Li₂LaScCd₂Sb₄ in P3̄m1, temperature: 300, bands: hse06, doping: 20 by Boltzmann transport in two models of scattering (r2SCAN's bands fitted to HSE06's, with spin-orbit coupling) => dual-sign Seebeck coefficient at 300 K 0.0 μV/K